DFT results

r²SCAN predicts that Ta4CrMn [P4/mmm, #123] has a logarithmic derivative of the magnetic moment with respect to volume of 11.1 and a bulk modulus under hydrostatic loading of 222 GPa.

r²SCAN gives the Si0.6Al0.4O1.8/Ge interface (remark: a learned potential made the glass; this method failed its lab check) a density of the insulating layer of 2.327 g/cc and a high-frequency dielectric constant of the insulator of 2.228.

r2SCAN + SOC gives p-type conduction in ZnS [P3m1, #156] a Seebeck coefficient S at T = 900 K and doping concentration 1e+18 cm⁻³ of 723 uV/K, a Seebeck coefficient S at T = 900 K and doping concentration 1e+19 cm⁻³ of 525 uV/K, a Seebeck coefficient S at T = 900 K and doping concentration 1e+20 cm⁻³ of 330 uV/K and a Seebeck coefficient S at T = 900 K and doping concentration 1e+21 cm⁻³ of 151 uV/K.

r2SCAN + SOC predicts that p-type conduction in Cd3BeS4 [I-42m, #121] has a maximum S²σ/τ at 300 K of 18 ×10¹⁰ W/(m K² s), a maximum S²σ/τ at 600 K of 52 ×10¹⁰ W/(m K² s) and a maximum S²σ/τ at 900 K of 77 ×10¹⁰ W/(m K² s).